First-principles data

[DD-PBE0] α-CaB₂H₈ in No. 70: computed largest spacing between adjacent energy levels near the Fermi level = 8.032 eV, computed HOMO-LUMO energy gap ΔEHL = 8.032 eV
[revPBE0] CsK2Br3 in Immm: computed largest spacing between adjacent energy levels near the Fermi level = 6.367 eV, computed HOMO-LUMO energy gap ΔEHL = 6.367 eV
[PBEsol] Al₂BaS₂Se₂ in No. 66, neutral Li interstitial defect, cell size N_atoms = 42 (remark: doubtful: the moment doesn't fit the electron count, so bands are partly filled on this k-mesh): computed largest spacing between adjacent energy levels near the Fermi level = 2.887 eV, computed HOMO-LUMO energy gap ΔEHL = 0.000 eV
[MGGAC] TiZr₂HfO₈ in No. 111: computed largest spacing between adjacent energy levels near the Fermi level = 4.091 eV, computed HOMO-LUMO energy gap ΔEHL = 4.091 eV